DFT results

AsGaInP [No. 25] was studied in r2SCAN+D4, where its volume of the unit cell equals 95.63 Å³ and its number of atoms in the cell equals 4. BiCa2F [No. 129] was studied in DFT-r2SCAN, where its volume of the unit cell equals 230.5 Å³ and its number of atoms in the cell equals 8. Within r2SCAN+rVV10, Ni3RuSb3 [No. 194] is found to have a volume of the unit cell (14 atoms) of 236.7 Å³. tantalum(III) nitride [No. 221] was studied in MS0, where its volume of the unit cell equals 75.00 Å³ and its number of formula units Z equals 3. Hf2S8SnTi [No. 10] was studied in PET-OMAD-S+D3(BJ) (machine-learned potential), where its volume of the unit cell equals 236.8 Å³, its number of formula units Z equals 1 and its volume per atom equals 19.73 Å³. Co5MgY12 [No. 71] was studied in DFT-r2SCAN, where its volume of the unit cell equals 910.4 Å³, its number of atoms in the cell equals 36 and its volume per atom equals 25.29 Å³. Within r2SCAN+rVV10, Cu(AsF6)F [Imma] is found to have a volume of the unit cell (Z = 4) of 468.7 Å³ and a volume per atom of 13.02 Å³. BaMgO6TaY [No. 216] was studied in MACE-MPA-0 (machine-learned potential), where its volume of the unit cell equals 523.4 Å³ and its number of formula units Z equals 4.